Simulation summary

Within r2SCAN+U, Bi2CoMgO6 (P21/c, #14) is found to have a states at Fermi level with spin-orbit coupling of 0.35 per eV per atom.

Within r²SCAN, As4HfRh4Zr2 (Pm, #6) is found to have a states at Fermi level with spin-orbit coupling of 0.64 per eV per atom.